When RuPt (Pmmn) is calculated with r2SCAN meta-GGA, the distance to the convex hull is 34 meV per atom, the atomization energy per atom is 5.99 eV atom⁻¹, the total DOS at the Fermi energy is 0.86 per eV per atom, the γ$_{bare}$ is 4.08 mJ/(mol K²), the calculated density is 17.1 g/cm3 and the ΔH$_f$ (incl. SOC) is 0.001 eV atom⁻¹.
We ran r2SCAN meta-GGA on tetragonal Ca$_2$RhPt$_4$Ge$_3$ (P$\bar{4}$m2) and found that its distance to the convex hull is 107 meV per atom, its atomization energy per atom is 5.14 eV atom⁻¹, its total DOS at the Fermi energy is 0.53 per eV per atom, its γ$_{bare}$ is 12.6 mJ/(mol K²), its calculated density is 10.73 g/cm3 and its ΔH$_f$ (incl. SOC) is -0.725 eV atom⁻¹.
When monoclinic La$_4$Ag$_2$S (C2/m) is calculated with r2SCAN meta-GGA, the distance to the convex hull is 45 meV per atom, the atomization energy per atom is 4.29 eV atom⁻¹, the total DOS at the Fermi energy is 0.82 per eV per atom, the γ$_{bare}$ is 13.44 mJ/(mol K²) and the calculated density is 6.31 g/cm3.
We ran r2SCAN meta-GGA on tetragonal Fe$_4$Al$_3$ (I4/mmm) and found that its distance to the convex hull is 38 meV per atom, its atomization energy per atom is 4.40 eV atom⁻¹, its total DOS at the Fermi energy is 0.33 per eV per atom, its γ$_{bare}$ is 5.53 mJ/(mol K²) and its calculated density is 5.67 g/cm3.